Calculated properties

We ran r²SCAN on CsZn2Sb2 (I4/mmm) and found that its cell volume V (Z = 2) is 305.1 Å³.
When Cs2MoF5 (P4/mmm) is calculated with PET-OMat-S (machine-learned potential), the cell volume V is 197.1 Å³ and the number of formula units Z is 1.
We ran r²SCAN on CuAgO (Cmme) and found that its cell volume V (Z = 4) is 181.0 Å³ and its volume per atom is 15.09 Å³.
When PtAsS (P213) is calculated with r²SCAN, the cell volume V (12 atoms) is 214.7 Å³.